{"compound": "Co2Ge", "space_group": "Pnma", "system": "-0.8% uniaxial strain along [010]", "method": "PBEsol+DMFT", "Sommerfeld coefficient [mJ/(mol K²)]": 17.802}
{"compound": "In2Au3La", "space_group": "P63/mmc", "method": "a learned potential, harmonic, on a structure that the potential relaxed and DFT didn't", "edge ratio ν_high/ν_low of the lowest-lying vibrational band gap predicted by an ML potential (1 for a gapless spectrum)": 1, "ZPE (MLIP) [meV atom⁻¹]": 16.4, "MLIP vibrational entropy S_vib at 298 K [J/(mol K)]": 295.8}
{"compound": "chalcopyrite CuGaTe2", "space_group": "I-42d", "method": "r2SCAN+rVV10", "phonon entropy at 50 K [J/(mol K)]": 24.4, "phonon entropy at 100 K [J/(mol K)]": 63.6, "phonon entropy at 200 K [J/(mol K)]": 121.2, "phonon entropy at 298 K [J/(mol K)]": 158.8, "phonon entropy at 600 K [J/(mol K)]": 227.2, "phonon entropy at 1000 K [J/(mol K)]": 277.6}
{"compound": "olivine-type ZnNa2Cl4", "method": "r2SCAN", "constant-volume heat capacity (Cv, 50 K) [J/(mol K)]": 62.3, "constant-volume heat capacity (Cv, 100 K) [J/(mol K)]": 117.6, "constant-volume heat capacity (Cv, 200 K) [J/(mol K)]": 155.4, "constant-volume heat capacity (Cv, 298 K) [J/(mol K)]": 165.2, "constant-volume heat capacity (Cv, 600 K) [J/(mol K)]": 172.2, "constant-volume heat capacity (Cv, 1000 K) [J/(mol K)]": 173.6}
{"compound": "In2LaBa", "space_group": "P4/mmm", "method": "r2SCAN", "formation energy relative to the convex hull [meV atom⁻¹]": 36, "cohesive energy (E_coh) [eV/atom]": 3.28, "total density of states (TDOS) at EF [per eV per atom]": 0.54, "bare electronic specific heat coefficient γ [mJ/(mol K²)]": 5.08, "ρ_calc [g/cm^3]": 6.04}
{"compound": "Sc2Zn2Ge3", "space_group": "C2/m", "method": "r2SCAN", "formation energy relative to the convex hull [meV atom⁻¹]": 29, "cohesive energy (E_coh) [eV/atom]": 3.74, "total density of states (TDOS) at EF [per eV per atom]": 0.30, "bare electronic specific heat coefficient γ [mJ/(mol K²)]": 4.97, "ρ_calc [g/cm^3]": 5.64}
{"compound": "AlAu5Cu2", "space_group": "Pbam", "method": "r2SCAN", "formation energy relative to the convex hull [meV atom⁻¹]": 11, "cohesive energy (E_coh) [eV/atom]": 3.71, "total density of states (TDOS) at EF [per eV per atom]": 0.28, "bare electronic specific heat coefficient γ [mJ/(mol K²)]": 5.36, "ρ_calc [g/cm^3]": 15.11, "ΔEf with SOC [eV/atom]": -0.164}
{"compound": "WCoP2 (11-20)", "space_group": "P63/mmc", "system": "4.9 Å thick film", "method": "PBEsol+DMFT", "Sommerfeld coefficient [mJ/(mol K²)]": 9.436}
{"compound": "In2La6NO", "space_group": "Fm-3m", "method": "PET-OMAD-S (machine-learned potential)", "lowest ω_opt(Γ) (< 0 if imaginary) [cm^-1]": 27.94, "direction-averaged CLTE at 300 K [×10⁻⁶ K⁻¹]": 10.09, "Gruneisen gamma at 300 K": 1.279, "constant-pressure heat capacity (Cp) at 300 K [J/(mol K)]": 242.9, "S(298.15 K) [J/(mol K)]": 465.0}
{"compound": "NiPdTe4", "space_group": "P2/m", "method": "r2SCAN+rVV10", "formation energy relative to the convex hull [meV atom⁻¹]": 6, "cohesive energy (E_coh) [eV/atom]": 3.52, "total density of states (TDOS) at EF [per eV per atom]": 0.48, "bare electronic specific heat coefficient γ [mJ/(mol K²)]": 6.72, "ρ_calc [g/cm^3]": 7.94, "ΔEf with SOC [eV/atom]": -0.287}
{"compound": "Cu4NaF8", "space_group": "C2/m", "method": "r2SCAN", "formation energy relative to the convex hull [meV atom⁻¹]": 95, "cohesive energy (E_coh) [eV/atom]": 3.68, "total density of states (TDOS) at EF [per eV per atom]": 0.93, "bare electronic specific heat coefficient γ [mJ/(mol K²)]": 28.5, "ρ_calc [g/cm^3]": 3.85}
{"compound": "Ba2SiSe2S2", "space_group": "P21/m", "method": "r2SCAN+rVV10", "constant-volume heat capacity (Cv, 50 K) [J/(mol K)]": 68.6, "constant-volume heat capacity (Cv, 100 K) [J/(mol K)]": 114.1, "constant-volume heat capacity (Cv, 200 K) [J/(mol K)]": 147.7, "constant-volume heat capacity (Cv, 298 K) [J/(mol K)]": 160.3, "constant-volume heat capacity (Cv, 600 K) [J/(mol K)]": 170.8, "constant-volume heat capacity (Cv, 1000 K) [J/(mol K)]": 172.9}